ScMnBi2O6 in C2/c by r2SCAN+U => Curie Weiss temperature 5.2 K
C10H16CoO10 in P-1 by r2SCAN+U+rVV10 => Curie Weiss temperature -1.9 K
Cu9Ti2O22B6 in P-1 by r2SCAN+U => Curie Weiss temperature -111 K
cesium nickel trichloride in P63/mmc by r2SCAN+U+rVV10 => Curie Weiss temperature -18 K [lab value: Curie-Weiss temperature -69 K (magnetic susceptibility)]